Simulation summary

Crystal, Symmetry, Functional, Result
D03 Fe₃Ga, "Fm3̄m, no. 225", r²SCAN, most intense Raman peak 181 cm^-1
BaBi₂SnS₆, "R3, no. 146", r²SCAN+rVV10 and r²SCAN, most intense Raman peak 53 cm^-1; area percentage of the strongest Raman peak 16; absolute Raman scattering efficiency of the strongest line 5300 ×10⁻⁹ per cm per sr; Raman efficiency summed over all modes 34000 ×10⁻⁹ per cm per sr; mean ε_∞ 9.43
MgGa₂Te₃Se, "P1, no. 1", r²SCAN+rVV10 and r²SCAN, most intense Raman peak 110 cm^-1; area percentage of the strongest Raman peak 30; absolute Raman scattering efficiency of the strongest line 3700 ×10⁻⁹ per cm per sr; Raman efficiency summed over all modes 13000 ×10⁻⁹ per cm per sr; mean ε_∞ 7.33
BaBi2O6, P-31m, r²SCAN, most intense Raman peak 574 cm^-1; area percentage of the strongest Raman peak 76; absolute Raman scattering efficiency of the strongest line 830 ×10⁻⁹ per cm per sr; Raman efficiency summed over all modes 1100 ×10⁻⁹ per cm per sr; mean ε_∞ 3.97
MgInAlO4, P4122, r²SCAN, most intense Raman peak 750 cm^-1; area percentage of the strongest Raman peak 56; absolute Raman scattering efficiency of the strongest line 170 ×10⁻⁹ per cm per sr; Raman efficiency summed over all modes 300 ×10⁻⁹ per cm per sr; mean ε_∞ 3.52